formula  space group  case  experiment  method  theoretical energy gap [eV]
KCdAs  P4/nmm  -  -  hybrid DFT (HSE06)  0.95
Co₂GaSc  Cmcm, no. 63  -  -  HSE12s  0.00
AgCl₃Pb  Pm, no. 6  -  -  HSEsol  3.81
TaNbCS2  P3m1  -  -  hybrid DFT (HSE06)  0.00
Cu₆MnNbSe₈  F4̄3m, no. 216  -  -  DFT (r2SCAN)  0.29
(001) α-iron disilicide surface  -  10.2 Å thin film  bulk FeSi2 (β, Cmce): band gap 0.85 eV (direct, approximate)  DFT (r2SCAN)  0.00
NbNiSi  P4/nmm, no. 129  -  -  BEEF-vdW  0.00
mercury(I) tellurite  Pma2, no. 28  -  -  r2SCAN+rVV10  2.24
(112̄0) silver gallium telluride surface  R3m, no. 160  11.1 Å thin film  bulk AgGaTe2 (chalcopyrite, I-42d): band gap 1.32 eV (direct)  PBEsol+D3  0.21
Br₂GeY₂  R3̄m, no. 166  -  -  hybrid DFT (HSE06)  0.56
BaCaPb  Pnma, no. 62  -1% isotropic strain within the (100) plane  -  hybrid DFT (HSE06)  0.66
(001) F₆Pb₂Sr surface  Immm, no. 71  18.6 Å thin film  -  DFT-PBEsol  4.11